Simulation summary

Ba4TeSI2 in Cmmm; r2SCAN meta-GGA; unit cell volume (16 atoms) 638.2 Å³
HfTi2N3 in P-3m1; r2SCAN meta-GGA; unit cell volume 61.44 Å³; number of formula units Z 1
Ge2Bi2STe4 in Cm; PET-OMAD-S (machine-learned potential); unit-cell volume 538.4 Å³; number of formula units Z 2
NaLaHf2O6 in Fm-3m; GGA-PBE; unit cell volume (40 atoms) 553.6 Å³
Pt2MnSi in Cmcm; r2SCAN meta-GGA; cell volume V 238.6 Å³; number of formula units Z 4
MgLaAgAu in R3m; vdW-DF-cx; volume of the conventional unit cell (hexagonal axes, 12 atoms) 272.7 Å³; volume per atom 22.73 Å³
Cs2LiAlF6 in R-3m; r2SCAN meta-GGA; cell volume V (hexagonal axes, Z = 6) 924.6 Å³
ScBi2AlO6 in R3; PET-OMat-S (machine-learned potential); volume of the conventional unit cell (hexagonal axes, 30 atoms) 381.2 Å³; volume per atom 12.71 Å³
CoIn24Si23O72 in P312; r2SCAN meta-GGA; volume of the conventional unit cell (120 atoms) 1604 Å³
BiSbSeS2 in R3m; rev-vdW-DF2; cell volume (hexagonal axes) 390.7 Å³; number of atoms in the cell 15
TiRuO3 in R3c; GGA-PBEsol; unit cell volume (hexagonal axes) 300.2 Å³; number of formula units Z 6; volume per atom 10.01 Å³
MnGa2TeO8 in Cmmm; r2SCAN+U; cell volume V (24 atoms) 245.0 Å³
SnSi5C6 in P31m; GGA-PBE; volume of the unit cell 135.9 Å³; number of atoms in the cell 12
W2NbGeSi5 in I4mm; rSCAN; cell volume V 253.0 Å³; number of formula units Z 2; volume per atom 14.06 Å³
PbCd2HgSe4 in Aem2; PET-OMat-S (machine-learned potential); volume of the unit cell (Z = 4) 1045 Å³
HfZr5N6 in C2/m; r2SCAN meta-GGA; conventional cell volume (24 atoms) 287.5 Å³
Ni5Au8Ag2 in Pnnm; GGA-PBE; unit cell volume 464.1 Å³; number of atoms in the cell 30; volume per atom 15.47 Å³
BaGa2SiSe6 in P1; r2SCAN+rVV10; conventional cell volume (10 atoms) 261.8 Å³
CuGa5Se8 in P-42m; PET-OMat-S+D3(BJ) (machine-learned potential); volume of the unit cell (Z = 1) 328.1 Å³
Y6Al2CN in Fm-3m; r2SCAN meta-GGA; conventional cell volume (40 atoms) 899.6 Å³
Ag2Nb(S2)(P2S6) in Pnma; RPBE (remark: it relaxed far from the starting structure); unit cell volume (Z = 8) 2823 Å³
C14H14Br2N2OZn in P-1; HSE06+D3; unit-cell volume (Z = 2) 781.4 Å³
Y5NiSe4 in I4/m; MACE-MPA-0 (machine-learned potential); unit cell volume 484.4 Å³; number of formula units Z 2
BaTiO3 in Amm2; PBE+U; volume of the conventional unit cell (10 atoms) 134.3 Å³